| compound | space group | functional | onset of direct absorption at 1 per μm [eV] | calculated onset above band gap [eV] | onset of direct absorption at 10 per μm [eV] | direct absorption at 589 nm [per μm] | efficiency of an ideal solar cell 0.5 μm thick by direct absorption [%] |
|---|---|---|---|---|---|---|---|
| C2H2N6 | P21/c | r2SCAN+rVV10 shifted to the HSE06 gap | 4.57 | 0.11 | 4.66 | 0.00 | 0.0 |